Calculations on Rb3NaZn2H8 (P-3m1) with r²SCAN yield a cell volume V of 238.0 Å³ and a number of atoms in the cell of 14.
Calculations on Ag2BaSiTe4 (I-42m) with GGA-PBE yield a cell volume V (16 atoms) of 526.7 Å³.